Calculated properties

monoclinic SrCeCuSe4 in P21/m / HSE06 hybrid DFT / maximum absolute site-projected moment within Ce spheres: 0.89 μ_B
Ba2Co(BO3)2 in C2/m / HSE06 hybrid DFT / maximum absolute site-projected moment within Co spheres: 2.65 μ_B
orthorhombic MnP4O12 in Pbcn / HSE06 hybrid DFT / maximum absolute site-projected moment within Mn spheres: 2.57 μ_B
Ba2Nd2Cu2Ti2O11 in P4/mmm / HSE06 hybrid DFT (remark: 4f moments left out) / maximum absolute site-projected moment within Cu spheres: 0.68 μ_B
rhombohedral CrRuF6 in R-3 / HSE06 hybrid DFT / maximum absolute site-projected moment within Cr spheres: 2.44 μ_B / maximum absolute site-projected moment within Ru spheres: 0.66 μ_B
ReF5 in C2/c / HSE06 hybrid DFT / maximum absolute site-projected moment within Re spheres: 0.88 μ_B
rhombohedral K2MnU3O11 in R-3c / HSE06 hybrid DFT / maximum absolute site-projected moment within Mn spheres: 4.30 μ_B
perovskite ErMnO3 / HSE06 hybrid DFT (remark: 4f moments left out) / maximum absolute site-projected moment within Mn spheres: 3.32 μ_B [measured: ErMnO3 (hexagonal, P63cm): ordered moment = 3.5 μB (for Mn, 4.2 K)]
monoclinic YCoF6 in C2 / HSE06 hybrid DFT / maximum absolute site-projected moment within Co spheres: 3.23 μ_B / maximum absolute site-projected moment within F spheres: 0.11 μ_B
triclinic Li8CoO5F in P1 / HSE06 hybrid DFT / maximum absolute site-projected moment within Co spheres: 2.84 μ_B / maximum absolute site-projected moment within O spheres: 0.24 μ_B
trigonal KMnPuBr6 in P-31c / HSE06 hybrid DFT / maximum absolute site-projected moment within Pu spheres: 4.79 μ_B / maximum absolute site-projected moment within Mn spheres: 4.57 μ_B
monoclinic CuTa2(P2O7)3 in P21/c / HSE06 hybrid DFT / maximum absolute site-projected moment within Cu spheres: 0.83 μ_B
Cs3VCl6·4H2O in Immm / HSE06 hybrid DFT / maximum absolute site-projected moment within V spheres: 1.54 μ_B
hexagonal TlNiF3 in P63/mmc / HSE06 hybrid DFT / maximum absolute site-projected moment within Ni spheres: 1.76 μ_B
monoclinic Ti5S8 in Cm / HSE06 hybrid DFT / maximum absolute site-projected moment within Ti spheres: 0.83 μ_B
tetragonal SnNbMoO6 in P42nm / HSE06 hybrid DFT / maximum absolute site-projected moment within Mo spheres: 1.71 μ_B
monoclinic Ba2FeScO5 in P21/m / HSE06 hybrid DFT / maximum absolute site-projected moment within Fe spheres: 3.72 μ_B / maximum absolute site-projected moment within O spheres: 0.18 μ_B
rhombohedral Sr2V(BO3)2 in R-3m / HSE06 hybrid DFT / maximum absolute site-projected moment within V spheres: 2.25 μ_B
Cu(O2)(SeO3) in P21/c / HSE06 hybrid DFT / maximum absolute site-projected moment within Cu spheres: 0.76 μ_B / maximum absolute site-projected moment within O spheres: 0.56 μ_B
tetragonal BaGdAgFeO5 in P4mm / HSE06 hybrid DFT / maximum absolute site-projected moment within Gd spheres: 6.91 μ_B / maximum absolute site-projected moment within Fe spheres: 3.73 μ_B / maximum absolute site-projected moment within Ag spheres: 0.33 μ_B / maximum absolute site-projected moment within O spheres: 0.26 μ_B
cubic TlCu6O8Br in Fm-3m / HSE06 hybrid DFT / maximum absolute site-projected moment within Cu spheres: 0.72 μ_B
triclinic CrTi2O5 in P-1 / HSE06 hybrid DFT / maximum absolute site-projected moment within Cr spheres: 2.46 μ_B / maximum absolute site-projected moment within Ti spheres: 0.64 μ_B
triclinic Na2PdIrF8 in P-1 / HSE06 hybrid DFT / maximum absolute site-projected moment within Ir spheres: 0.53 μ_B
Li4ScUO6 in C2 / HSE06 hybrid DFT / maximum absolute site-projected moment within U spheres: 0.86 μ_B